Calculations on the Y4Pd2InGe4(311) surface [C2/m, No. 12] with DFT (r2SCAN) yield an electron work function of 3.9 eV. Calculations on the C18H20CuN4O6(1-11) surface [P-1, No. 2] (top layer H, then OH4, from the bulk band edges) with r2SCAN+rVV10 yield a surface ionisation energy of 5.5 eV. Calculations on VSb3S6 [P21/m] with r2SCAN+rVV10 yield a ΔHf of -0.5 eV atom⁻¹. With DFT (r2SCAN), we obtain for Sc6InSi2 [Immm] a saturation magnetization of 0.13 T and a spin polarisation at the Fermi level of 50 %. Calculations on Nb3WMo4 [P4/mmm, No. 123] with PET-MAD-S 1.6 (machine-learned potential) yield a softest optical mode frequency at q = 0 (negative if unstable) of 58.90 cm⁻¹. With DFT-PBEsol, we obtain for WGe2 [I4/mmm, No. 139] ((110) in-plane biaxial strain of -2.4%) a calculated E_gap of 0.0 eV. Calculations on CsUCl4 [C2/c] with r2SCAN+U yield an average atomic basin volume of cesium from Bader analysis of 38.7 Å3, an average atomic basin volume of uranium from Bader analysis of 20.1 Å3 and an average atomic basin volume of chlorine from Bader analysis of 32.3 Å3. Calculations on ZrTi2AuC [P4/mmm, No. 123] with DFT (r2SCAN) (remark: metallic, and in good metals electrons carry most of the heat) yield a ratio of bulk to shear moduli (K/G) of 1.56, a longitudinal wave speed cL of 6.20 km/s, a transverse sound velocity of 3.65 km/s, a mean sound velocity vm of 4.04 km/s, a Debye temperature θD of 480 K and a lower limit of lattice thermal conductivity of 1.2 W/m-K.